First-principles data

With r²SCAN, we obtain for HfZrAg4 (space group P4/mmm) a mean Bader charge on hafnium atoms of 1.52 e, a mean Bader charge on zirconium atoms of 1.46 e and a mean Bader charge on silver atoms of -0.75 e. Calculations on the (100) facet of CrHfSbO6 (space group P42nm) with r2SCAN+U yield a γ_surf of 1.56 J/m^2. Calculations on Sr5VN5 (space group Pbcm) with r²SCAN yield a ΔE(VB1–VB2) of 0.00 eV. With HSE, we obtain for the (10-10) facet of Ba2SrS3 (space group P-3m1) (15.2 Å film) a mean nearest-neighbour distance of 2.967 Å, a height difference between the highest and lowest nuclei in the film of 13.71 Å and a minimum atomic pair distance r_min of 2.794 Å. Calculations on Ni6PtCu5 (space group Immm) with r²SCAN yield an ωp of 4.55 eV, an rms Fermi velocity ⟨v_F²⟩^(1/2) of 3.16 ×10⁵ m/s, a ρ0λ product of 10.0 ×10⁻¹⁶ Ω m², a smallest intraband plasma frequency of 4.32 eV, a plasma frequency along the direction where it is highest of 4.79 eV and a ρλ product along the best axis of 9.07 ×10⁻¹⁶ Ω m². With r²SCAN, we obtain for Rb2PtSe2 (space group Immm) (remark: without LO-TO splitting) a top zone-centre optical mode of 211 1/cm. Calculations on SrSi6 (space group Cmcm) with r²SCAN yield an unscreened Drude plasma energy of 4.67 eV, a minimum Drude plasma frequency over polarization directions of 2.17 eV, an energy of the lowest plasmon mode of 15.50 eV, an absorptance averaged over the solar spectrum in the opaque limit of 49 %, a T_lum (film thickness 10 nm) of 27 % and a hyperbolic bandwidth of 0.40 eV. With r²SCAN, we obtain for FeAlSi2 (space group Cmcm) (remark: metallic, and in good metals electrons carry most of the heat) a Pugh's ratio B/G of 1.66, a longitudinal sound velocity vL of 8.09 km s⁻¹, a speed of sound (transverse waves) of 4.68 km s⁻¹, a Debye-averaged speed of sound of 5.19 km s⁻¹, a ΘD of 660 K and a κph,min of 1.8 W/(m·K). Calculations on Ti2NiIr (space group Fm-3m) with r²SCAN (remark: elastically unstable) yield a ρ_calc of 10.1 g/cc. With r²SCAN, we obtain for ScMg2Au3 (space group P4/mmm) a Re(ε) at 633 nm of -12 and a dielectric loss factor ε″ at 633 nm wavelength of 14. With r²SCAN, we obtain for CuAlSiSe4 (space group I-4) (remark: signs depend on the cell's orientation) a d14 of -0.9 pC/N, a d15 of 1.1 pC/N, a d31 of 1.4 pC/N and a d36 of -3.4 pC/N. Calculations on the c-BN(001)/NiP interface with r²SCAN yield an areal energy density of the interface of 4.12 J/m^2. Calculations on hole carriers in Ba4SrTe5 (space group R-3m) with HSE06+SOC yield a thermopower at 600 K for a doping level of 1e+18 cm⁻³ of 553 μV/K, a thermopower at 600 K for a doping level of 1e+19 cm⁻³ of 355 μV/K, a thermopower at 600 K for a doping level of 1e+20 cm⁻³ of 168 μV/K and a thermopower at 600 K for a doping level of 1e+21 cm⁻³ of 69 μV/K. With r²SCAN, we obtain for europium oxide fluoride (EuOF) (space group P4/nmm) an atomic volume of 14.2 Å3/atom. With r²SCAN, we obtain for AgHg(CO3)2 (space group C2/c) an electric field gradient Vzz at Ag of 8.32 ×10²¹ V/m² and an electric field gradient asymmetry η at the carbon nucleus of 0.04. With r²SCAN, we obtain for VWCr2 (space group P4/mmm) a resistivity–mean free path product along the worst axis of 9.40 ×10⁻¹⁶ Ω m² and a current spin polarization of -29 %.